| crystal | symmetry | method | result |
|---|---|---|---|
| Sc6Ni2As | Immm, orthorhombic | r2SCAN | NN Ni–Ni separation 2.45 angstrom; nearest-neighbour Sc–Ni distance 2.49 angstrom; nearest-neighbour Sc–As distance 2.75 angstrom |
| ScHf2TaC4 | P2/m, monoclinic | r2SCAN | nearest-neighbour Ta–C distance 2.24 angstrom; nearest-neighbour Hf–C distance 2.28 angstrom; nearest-neighbour Sc–C distance 2.30 angstrom |
| Sr(NO3)2 | Fdd2, orthorhombic | r2SCAN | nearest-neighbour N–O distance 1.23 angstrom; nearest-neighbour Sr–O distance 2.60 angstrom |
| inverse spinel Ni2FeS4 | Imma, orthorhombic | r2SCAN | nearest-neighbour Ni–S distance 2.15 angstrom; nearest-neighbour Fe–S distance 2.26 angstrom |
| C13H12CuN2O8 | P-1, triclinic | r2SCAN+rVV10 | nearest-neighbour H–O distance 0.97 angstrom; nearest-neighbour H–C distance 1.08 angstrom; nearest-neighbour C–O distance 1.22 angstrom; nearest-neighbour N–C distance 1.33 angstrom; NN C–C separation 1.38 angstrom; nearest-neighbour N–Cu distance 1.89 angstrom |
| Cs3LiTh2Se6 | C2/m, monoclinic | r2SCAN+rVV10 | nearest-neighbour Th–Se distance 2.92 angstrom; nearest-neighbour Li–Se distance 2.98 angstrom; nearest-neighbour Cs–Se distance 3.56 angstrom |
| Ni2GaO4 | Fd-3m, cubic | r2SCAN+U | nearest-neighbour Ga–O distance 1.87 angstrom; nearest-neighbour Ni–O distance 2.01 angstrom |
| AlTa3N4 | Pm-3m, cubic | r2SCAN | nearest-neighbour Al–N distance 2.18 angstrom; nearest-neighbour Ta–N distance 2.18 angstrom |
| BaAgI3 | C2/m, monoclinic | r2SCAN+rVV10 | nearest-neighbour Ag–I distance 2.79 angstrom; nearest-neighbour Ba–I distance 3.45 angstrom |
| Li6Ir2Ge | R-3m | r2SCAN | nearest-neighbour Ir–Ge distance 2.43 angstrom; NN Li–Li separation 2.46 angstrom |
| Na2Tc3O7 | P-1, triclinic | r2SCAN | nearest-neighbour Tc–O distance 1.95 angstrom; nearest-neighbour Na–O distance 2.20 angstrom |
| CuNi2O4 | Fd-3m | r2SCAN | nearest-neighbour Cu–O distance 1.93 angstrom; nearest-neighbour Ni–O distance 1.93 angstrom |
| LaCuP | P63/mmc, hexagonal | r2SCAN | nearest-neighbour Cu–P distance 2.32 angstrom; nearest-neighbour La–Cu distance 3.16 angstrom |
| Zr2AgSn | P4/mmm, tetragonal | r2SCAN | nearest-neighbour Zr–Ag distance 3.08 angstrom; nearest-neighbour Zr–Sn distance 3.08 angstrom |
| Sc4NiPt2Ag | R-3m, rhombohedral | r2SCAN | nearest-neighbour Sc–Ni distance 2.74 angstrom; nearest-neighbour Sc–Pt distance 2.75 angstrom; nearest-neighbour Sc–Ag distance 2.88 angstrom |
| Cs3PaU2As6 | C2/m | r2SCAN+rVV10 | nearest-neighbour U–As distance 2.84 angstrom; nearest-neighbour Pa–As distance 2.85 angstrom; nearest-neighbour Cs–As distance 3.67 angstrom |
| YPd3Zn2 | P6/mmm, hexagonal | r2SCAN | nearest-neighbour Pd–Zn distance 2.54 angstrom; nearest-neighbour Y–Zn distance 3.17 angstrom |
| vacancy-ordered double perovskite Rb2PdI6 | - | r2SCAN+rVV10 | nearest-neighbour Pd–I distance 2.70 angstrom; nearest-neighbour Rb–I distance 3.94 angstrom |
| CuAg4Au4 | I4/mmm, tetragonal | r2SCAN | NN Au–Au separation 2.82 angstrom; nearest-neighbour Cu–Au distance 2.84 angstrom; nearest-neighbour Ag–Au distance 2.86 angstrom |
| La2Cu4Ge3As | P4mm | r2SCAN | nearest-neighbour Cu–Ge distance 2.43 angstrom; nearest-neighbour Cu–As distance 2.51 angstrom; nearest-neighbour La–As distance 3.24 angstrom; nearest-neighbour La–Ge distance 3.24 angstrom |
| La3Pd20Ge6 | Fm-3m, cubic | r2SCAN | nearest-neighbour Pd–Ge distance 2.48 angstrom; nearest-neighbour La–Pd distance 2.91 angstrom |
| Ba2InAl7 | P-4m2 | r2SCAN | NN Al–Al separation 2.68 angstrom; nearest-neighbour In–Al distance 2.79 angstrom; nearest-neighbour Ba–Al distance 3.54 angstrom |
| CaTe | Pm-3m, cubic | r2SCAN+rVV10 | nearest-neighbour Ca–Te distance 3.37 angstrom |
| Ba4CeS6 | R-3c, rhombohedral | r2SCAN+rVV10 | nearest-neighbour Ce–S distance 2.72 angstrom; nearest-neighbour Ba–S distance 3.12 angstrom |